{"formula": "tetragonal Cd2Cs", "sg": "P4/nmm, no. 129", "case": "temperature: 100", "xc": "PET-OMat, anharmonic (SCPH), on a structure that the potential relaxed and DFT didn't", "vibrational entropy at 100 K by SCPH in a learned potential [J/(mol K)]": 106.8, "temperature from which it is stable by SCPH in a learned potential [K]": 0.0}